Computed values

PBEsol gives Be₂PbZnTe₄ in No. 156 a unit cell volume (Z = 1) of 225.1 Å³. PBEsol gives Mn₂NbVO₈ in No. 10 a conventional cell volume (12 atoms) of 119.0 Å³. r2SCAN+rVV10 predicts that Zr₂CoSi₂ in No. 71 has a conventional cell volume (Z = 2) of 157.1 Å³. r2SCAN gives YHfN₂F in No. 164 a volume of the conventional unit cell (10 atoms) of 128.8 Å³. rev-vdW-DF2 gives ZnAt2 in P-3m1 a unit cell volume (3 atoms) of 108.9 Å³ and a volume per atom of 36.32 Å³. PBEsol predicts that Cd₂AgZn in No. 6 has a conventional cell volume (4 atoms) of 71.46 Å³. HSE06 gives SrMg2Au in Cmcm a unit cell volume (Z = 4) of 423.8 Å³. PBEsol predicts that Ac₂CrAlO₆ in No. 123 (remark: not the ground state) has a unit cell volume of 116.4 Å³ and a number of formula units Z of 1.